Calculated properties

Q: What does PBEsol give for tantalum molybdenum boride (TaMo$_{2}$B$_{6}$) [R-3m]?
A: The unit cell volume (hexagonal axes, Z = 3) is 237.0 Å³ and the volume per atom is 8.779 Å³.

Task: estimate the PBE+U result for rubidium nickel tin oxide (RbNiSnO$_{4}$) [Pnma].
Answer: unit cell volume 462.0 Å³ and number of formula units Z 4

Q: What does r²SCAN give for gold bismuth oxide (AuBiO$_{2}$) [C2/m]?
A: The unit cell volume is 290.2 Å³, the number of atoms in the cell is 16 and the volume per atom is 18.14 Å³.

Q: What does r2SCAN+U give for lead nickel palladium fluoride (PbNiPdF$_{6}$) [P2$_{1}$]?
A: The unit cell volume is 268.4 Å³ and the number of atoms in the cell is 18.

Q: What does r2SCAN+rVV10 give for rhodium telluride (Rh$_{5}$Te$_{8}$) [P-3m1]?
A: The volume of the unit cell (13 atoms) is 300.2 Å³ and the volume per atom is 23.09 Å³.

Q: What does r²SCAN give for D024 Pd$_{3}$Ti [P6$_{3}$/mmc]?
A: The cell volume (16 atoms) is 236.3 Å³.

Q: What does SevenNet-0 (machine-learned potential) give for Hg4S2SeTe [Pmmm]?
A: The unit cell volume is 197.1 Å³ and the number of formula units Z is 1.

Task: estimate the rVV10 result for orthorhombic Nb2WVS8 [Pmm2].
Answer: cell volume 231.2 Å³ and number of atoms in the cell 12